DFT results

1. Sc2Zr3N4 (P-3m1): HSE06 (remark: doubtful: the average over energy may be far from the value at the Fermi level itself, and can even change the other way) near-Fermi-level density of states (DOS, window half-width ≈ 0.2 eV) 0.283 states/eV per atom
2. NbMo4 (I4/m): r2SCAN near-Fermi-level density of states (DOS, window half-width ≈ 0.2 eV) 0.497 states/eV per atom
3. Fe2InO (I41/amd): r2SCAN (remark: not the ground state) near-Fermi-level density of states (DOS, window half-width ≈ 0.2 eV) 0.412 states/eV per atom, largest single-site spin moment (m_max) 2.797 μ_B
4. Pd2Tl3 (P-3m1): HSE03 near-Fermi-level density of states (DOS, window half-width ≈ 0.2 eV) 0.257 states/eV per atom, G_VRH 21.66 GPa, isotropic Young's modulus in the Voigt–Reuss–Hill (VRH) scheme 58.78 GPa, C11 89.69 GPa, C12 52.07 GPa, C13 52.27 GPa
5. PuRh3 (Pm-3m), +3% biaxial strain in the (110) plane, other dimensions held: PBEsol near-Fermi-level density of states (DOS, window half-width ≈ 0.2 eV) 4.559 states/eV per atom, average Fermi velocity 0.950 10⁵ m/s, E_strain 41.50 meV atom⁻¹, average in-plane normal stress (+ tensile, − compressive) 13.53 GPa
6. PtNi2Si (I-4m2): r2SCAN near-Fermi-level density of states (DOS, window half-width ≈ 0.2 eV) 0.623 states/eV per atom, average Fermi velocity 3.878 10⁵ m/s
7. In3Al2NAs4 (R3m): r2SCAN near-Fermi-level density of states (DOS, window half-width ≈ 0.2 eV) 0.076 states/eV per atom
8. GaSbOS2 (P4/nmm): rVV10 near-Fermi-level density of states (DOS, window half-width ≈ 0.2 eV) 0.204 states/eV per atom
9. Au3InSb2(110) slab (I4/mmm), 5.6-Å-thick slab: HSE06 near-Fermi-level density of states (DOS, window half-width ≈ 0.2 eV) 0.485 states/eV per atom
10. Ti3MoSi2 (P-3m1): SCAN+rVV10 near-Fermi-level density of states (DOS, window half-width ≈ 0.2 eV) 0.653 states/eV per atom
11. MgZrAg (P4/nmm): PBEsol near-Fermi-level density of states (DOS, window half-width ≈ 0.2 eV) 0.398 states/eV per atom
12. Cd2SnSSe2 (P-3m1): SCAN near-Fermi-level density of states (DOS, window half-width ≈ 0.2 eV) 0.072 states/eV per atom